DFT results

r²SCAN+rVV10 run on triclinic K2NpPuBr8 (P-1, no. 2) finished: electron density-of-states effective mass = 17 m_0, conduction band effective density of states Nc at 300 K = 1.7e+21 per cm³, separation between the lowest conduction band and the next one of the same spin = 0.15 eV, energy separation to the opposite-spin conduction band minimum = 1.63 eV, hole effective mass = 49 m_0, valence-band density-of-states effective mass = 9.3 m_0
r²SCAN run on tetragonal ordered BeSe0.5S0.5 (I-42d, no. 122) finished: electron density-of-states effective mass = 0.73 m_0, conduction band effective density of states Nc at 300 K = 1.6e+19 per cm³, energy separation to the next conduction band = 0.00 eV, hole effective mass = 0.68 m_0, valence-band density-of-states effective mass = 1.2 m_0, VB effective density of states at 300 K = 3.3e+19 per cm³
r²SCAN run on trigonal KAgSeF6 (P312, no. 149) finished: electron density-of-states effective mass = 1.9 m_0, conduction band effective density of states Nc at 300 K = 6.7e+19 per cm³, energy separation to the next conduction band = 0.67 eV, hole effective mass = 40 m_0, valence-band density-of-states effective mass = 42 m_0, VB effective density of states at 300 K = 6.9e+21 per cm³
r²SCAN run on tetragonal PaPuO6 (I4/m, no. 87) finished: electron density-of-states effective mass = 14 m_0, conduction band effective density of states Nc at 300 K = 1.4e+21 per cm³, separation between the lowest conduction band and the next one of the same spin = 0.01 eV, hole effective mass = 0.94 m_0, valence-band density-of-states effective mass = 1.2 m_0, VB effective density of states at 300 K = 3.2e+19 per cm³
r²SCAN run on monoclinic NaLi3V4O12 (C2, no. 5) finished: electron density-of-states effective mass = 15 m_0, conduction band effective density of states Nc at 300 K = 1.5e+21 per cm³, energy separation to the next conduction band = 0.01 eV, hole effective mass = 5.2 m_0, valence-band density-of-states effective mass = 6.5 m_0, VB effective density of states at 300 K = 4.2e+20 per cm³
r²SCAN run on Fr2AmF6 (P-3m1) finished: electron density-of-states effective mass = 18 m_0, conduction band effective density of states Nc at 300 K = 1.9e+21 per cm³, separation between the lowest conduction band and the next one of the same spin = 0.08 eV, energy separation to the opposite-spin conduction band minimum = 1.90 eV, valence-band density-of-states effective mass = 18 m_0, VB effective density of states at 300 K = 2e+21 per cm³
r²SCAN+U run on monoclinic CrCl2 (P21/c, no. 14) finished: electron density-of-states effective mass = 8.5 m_0, conduction band effective density of states Nc at 300 K = 6.2e+20 per cm³, separation between the lowest conduction band and the next one of the same spin = 0.00 eV, hole effective mass = 5.4 m_0, valence-band density-of-states effective mass = 6.4 m_0, VB effective density of states at 300 K = 4.1e+20 per cm³
r²SCAN run on monoclinic Rb2Cd2O3 (P21/c, no. 14) finished: electron density-of-states effective mass = 0.23 m_0, conduction band effective density of states Nc at 300 K = 2.7e+18 per cm³, energy separation to the next conduction band = 3.54 eV, hole effective mass = 1.4 m_0, valence-band density-of-states effective mass = 2.1 m_0, VB effective density of states at 300 K = 7.6e+19 per cm³
r²SCAN+U run on Cs2Cu3NiF10 (P-1) finished: electron density-of-states effective mass = 4.8 m_0, conduction band effective density of states Nc at 300 K = 2.6e+20 per cm³, separation between the lowest conduction band and the next one of the same spin = 0.15 eV, energy separation to the opposite-spin conduction band minimum = 2.79 eV, hole effective mass = 7.2 m_0, valence-band density-of-states effective mass = 6.3 m_0
r²SCAN run on rhombohedral YBiO3 (R3c, no. 161) finished: electron density-of-states effective mass = 1.8 m_0, conduction band effective density of states Nc at 300 K = 6.1e+19 per cm³, energy separation to the next conduction band = 0.60 eV, hole effective mass = 3.6 m_0, valence-band density-of-states effective mass = 5.8 m_0, VB effective density of states at 300 K = 3.5e+20 per cm³
r²SCAN+rVV10 run on rhombohedral Cs2B12I12 (R-3, no. 148) finished: electron density-of-states effective mass = 1.0 m_0, conduction band effective density of states Nc at 300 K = 2.7e+19 per cm³, energy separation to the next conduction band = 0.46 eV, hole effective mass = 5.3 m_0, valence-band density-of-states effective mass = 7.6 m_0, VB effective density of states at 300 K = 5.3e+20 per cm³
r²SCAN run on monoclinic Sm3Tb(PO4)4 (Cm, no. 8) finished: electron density-of-states effective mass = 4.8 m_0, conduction band effective density of states Nc at 300 K = 2.6e+20 per cm³, energy separation to the next conduction band = 0.11 eV, hole effective mass = 3.5 m_0, valence-band density-of-states effective mass = 4.6 m_0, VB effective density of states at 300 K = 2.5e+20 per cm³